crystal	functional	remark	100 K thermal conductivity by the Allen-Feldman (AF) method [W/(m·K)]	150 K thermal conductivity by the Allen-Feldman (AF) method [W/(m·K)]	200 K thermal conductivity by the Allen-Feldman (AF) method [W/(m·K)]	250 K thermal conductivity by the Allen-Feldman (AF) method [W/(m·K)]	400 K thermal conductivity by the Allen-Feldman (AF) method [W/(m·K)]	500 K thermal conductivity by the Allen-Feldman (AF) method [W/(m·K)]
a-Zr–Ti–O (20 at.% Zr, 13.3 at.% Ti and 66.7 at.% O)	r²SCAN+rVV10	a learned potential made the glass; this method failed its lab check; its conductivities tend to be low	0.482	0.704	0.865	0.979	1.16	1.22